Br3 Cl1 Lu2 S4 Sc2 (Fmm2, no. 42) by SCAN+rVV10 (remark: doubtful: the cell isn't fully relaxed) => formation energy -2.3 eV per atom
Ga1 Hf1 Ir1 Mg1 (F-43m, no. 216) by PET-OMAD-S (machine-learned potential) => formation energy -0.5 eV per atom
CsBiMnCl6 (P312) by r2SCAN+U+rVV10 => formation energy -1.6 eV per atom
La1 N3 W1 (P21/m, no. 11) by WC (remark: doubtful: it includes the strain energy of another functional's geometry) => formation energy -1.3 eV per atom
La1 Mg1 Si2 (I41/amd, no. 141) by DFT (r2SCAN) => formation energy -0.6 eV per atom
Ge2 Pb1 Si1 (C2/m, no. 12) by r2SCAN+rVV10 => formation energy 0.2 eV per atom
Mn2 Rh1 V1 (P4/mmm, no. 123) by DFT (r2SCAN) => formation energy -0.4 eV per atom
H2 K2 Pd1 (I4/mmm, no. 139) by PET-OMat-S (machine-learned potential) => formation energy -0.3 eV per atom
Ge3 Si3 Y4 (Cm, no. 8) by mBEEF (remark: doubtful: it includes the strain energy of another functional's geometry) => formation energy -0.7 eV per atom
Mo1 Se14 V6 (Cm, no. 8) by r2SCAN+D4 => formation energy -0.8 eV per atom
Bi1 C8 La8 Zn7 (Cm, no. 8) by DFT (r2SCAN) => formation energy -0.4 eV per atom
CuAl2Se3I (Cm) by r2SCAN+rVV10 => formation energy -0.8 eV per atom